DFT results

[BEEF-vdW] SrAuSb [P-6m2]: DOS within ~0.2 eV of EF = 0.100 states/eV per atom
[r2SCAN meta-GGA] CsGeB₃O₇ [No. 33] (remark: signs depend on the cell's orientation): lattice contribution to the linear electro-optic coefficient r33 = -0.84 pm/V, lattice contribution to the linear electro-optic coefficient r23 = 0.75 pm/V, lattice contribution to the linear electro-optic coefficient r51 = 0.72 pm/V, lattice contribution to the linear electro-optic coefficient r42 = 0.40 pm/V, lattice contribution to the linear electro-optic coefficient r13 = 0.38 pm/V
[r2SCAN+rVV10] C₂H₁₀Ce₂F₁₀N₂ [No. 15]: Vzz(N) = 2.46 ×10²¹ V/m², (Vxx − Vyy)/Vzz at the N site = 0.19, abs(CQ) for N = 1.22 MHz, highest-frequency N NQR line = 0.970 MHz, Vzz(Ce) = -9.10 ×10²¹ V/m², (Vxx − Vyy)/Vzz at the Ce site = 0.98
[r2SCAN+rVV10] KMnSe₂ [No. 2]: largest local spin moment inside an integration sphere = 3.52 Bohr magnetons
[r2SCAN meta-GGA] Sc4Rh2AuIn [R-3m]: per-atom electron population of the occupied In(5s) states = 1.2, In 5s-band center vs. EF (occupied states) = -6.30 eV, per-atom electron population of the occupied In(5p) states = 2.7, In 5p-band center vs. EF (occupied states) = -2.50 eV
[AMSET without the carriers' screening of phonons (r2SCAN's bands fitted to HSE06's, with spin-orbit coupling)] CsCuO [No. 63], temperature: 300, bands: hse06, carriers: holes, doping: 19: Seebeck coefficient calculated with AMSET at 300 K and a hole concentration of 10¹⁹ cm⁻³ = 382 μV/K, AMSET power factor S²σ at optimal hole doping at 300 K = 2.8 μW/(cm K²), AMSET best-axis power factor S²σ at optimal hole doping at 300 K = 8.9 μW/(cm K²), p-type power factor anisotropy at 300 K (AMSET, best-axis peak over worst-axis value at the same doping) = 1000, ZT_max (p-type, T = 300 K, κph assumed) = 0.07
[r2SCAN with the coupling to phonons] NiPd₂Te₂ [No. 72]: r2SCAN Sommerfeld coefficient = 7.81 mJ/(mol K²)
[HSE06 hybrid DFT] AuInSe2 [I-42m]: high-frequency dielectric constant = 6.60, real part of the refractive index = 2.57, optical birefringence = 0.142, reflectivity below the band gap = 0.193, high-frequency polarizability α∞ = 17.2 Å³ per formula unit
[vdW-DF-cx] ZrCoSi [Pnma], (100) surface, 12.8 Å film (remark: doubtful: it includes the strain energy of another functional's geometry): γ_surf = 2.82 J m-2
[HSE06 hybrid DFT] Sr₆MgHf(BO₃)₆ [No. 148]: calculated band gap Eg = 6.68 eV
[HSE06 hybrid DFT] Na₃NbO₄ [No. 12]: high-frequency dielectric constant = 3.08, real part of the refractive index = 1.76, optical birefringence = 0.098, reflectivity below the band gap = 0.075, high-frequency polarizability α∞ = 9.47 Å³ per formula unit
[r2SCAN meta-GGA] Ti2MoC3 [Pnma]: imaginary part of the interband dielectric function at 3 eV = 20, imaginary part of the interband dielectric function at 5 eV = 11
[r2SCAN meta-GGA] NaVSe₂F₂ [No. 4]: heat of formation = -1.84 eV/atom
[r2SCAN with HSE06 band edges] BaTi₂F₁₀ [No. 15], Y incorporated on the Ba sublattice (remark: further charges may be stable): unpaired-electron count n_unp at a net charge of +1 = 0.00, unpaired-electron count n_unp at a net charge of 0 = 1
[r2SCAN meta-GGA] Mg₃ZnIn [No. 12], neutral Mg monovacancy (next to 1 In, 7 Mg and 5 Zn), 30-atom cell, from the pure elements: energy of formation = 0.63 eV
[r2SCAN meta-GGA] Y₃Ir₂Ga₇ [No. 65]: per-atom electron population of the occupied Y(4d) states = 2.0, Y 4d-band center vs. EF (occupied states) = -2.46 eV, per-atom electron population of the occupied Ir(5d) states = 8.1, Ir 5d-band center vs. EF (occupied states) = -2.90 eV, per-atom electron population of the occupied Ga(4s) states = 1.1, Ga 4s-band center vs. EF (occupied states) = -6.63 eV